| crystal | symmetry | system | theory | remark | result |
|---|---|---|---|---|---|
| Al–O glass (40 at.% Al and 60 at.% O) | - | substitutional S impurity at the Al site, ⟨…⟩ over sites | DFT-r2SCAN | the same calculation in HSE06 failed its lab check; a learned potential made the glass | (3+/2+) level relative to the valence band maximum 1.38 eV; (2+/+) level relative to the valence band maximum -0.27 eV; (+/0) level relative to the valence band maximum 2.52 eV; (3+/+) level relative to the valence band maximum 0.56 eV |
| Ta2CN | I41/amd | (105) surface | DFT-r2SCAN | - | electron work function 3.48 eV |
| cubic In2GaS4 | Fd-3m, #227 | - | DFT-r2SCAN | - | G 21 GPa; modulus of elasticity in tension 57 GPa |
| monoclinic Ba3YO4 | C2/m, #12 | - | DFT-r2SCAN | - | atomic volume 18.8 Å3/atom |
| Co2S3 | R-3c | - | DFT-r2SCAN | - | number of 3d electrons per cobalt atom in filled states 7.7; band center ε_3d − E_VBM of occupied Co states -2.48 eV; number of 3p electrons per sulfur atom in filled states 4.5; band center ε_3p − E_VBM of occupied S states -4.56 eV |
| monoclinic BiSe2 (bismuth diselenide) | C2/m, #12 | - | r2SCAN+rVV10 | - | shortest Se–Se bond length 2.38 Å; nearest-neighbour Bi–Se distance 2.69 Å |
| tetragonal ordered CdSn0.5Si0.5P2 | I-4, #82 | substitutional Sb impurity at the Sn site | r2SCAN with HSE06 band edges | - | (+/0) level relative to the valence band maximum 1.42 eV; (+/0) level's depth below the conduction band minimum 0.54 eV; (0/−) level relative to the valence band maximum 1.72 eV; (0/−) level's depth below the conduction band minimum 0.24 eV |
| monoclinic Sr2Zn3(PO4)2(TeO3)2 | P21/c, #14 | - | DFT-r2SCAN | - | elastic tensor component C46 -2.8 GPa |